Formula	Space group	Method	Result
tetragonal Mg2BaF6	P4/mmm	r²SCAN	volume of the conventional unit cell (Z = 1) 129.8 Å³; volume per atom 14.42 Å³
monoclinic NbCa3O5	P21/c	r²SCAN	cell volume (72 atoms) 952.6 Å³
tetragonal Ga4Au3MgLa2	P-4m2	r²SCAN	cell volume (Z = 1) 211.1 Å³; volume per atom 21.11 Å³
B1 PbTe	-	GGA-PBEsol	conventional cell volume (Z = 4) 267.6 Å³; volume per atom 33.46 Å³
orthorhombic Cu4Li3NaO4	Imm2	MACE-MPA-0 (machine-learned potential)	volume of the unit cell 314.0 Å³; number of formula units Z 2; volume per atom 13.08 Å³
L12 Al3Ti	-	WC	volume of the conventional unit cell 62.10 Å³; number of atoms in the cell 4; volume per atom 15.53 Å³
MnFe2SiGe	Pmma	r²SCAN	cell volume (10 atoms) 132.9 Å³
trigonal YbCdO2H2Cl2	P3m1	r2SCAN+rVV10	unit cell volume 122.8 Å³; number of formula units Z 1
monoclinic Fe3CoLi4O8	Pm	r2SCAN+U	unit cell volume (16 atoms) 174.2 Å³
cubic RaS	Fm-3m	PET-MAD-S 1.6+D3(BJ) (machine-learned potential)	volume of the conventional unit cell 283.6 Å³; number of formula units Z 4; volume per atom 35.45 Å³
PtSn3O5	Cm	r2SCAN+rVV10	cell volume 1869 Å³; number of atoms in the cell 144
orthorhombic Ga2HgS3Cl2	Amm2	r2SCAN+rVV10	unit-cell volume 374.1 Å³; number of formula units Z 2; volume per atom 23.38 Å³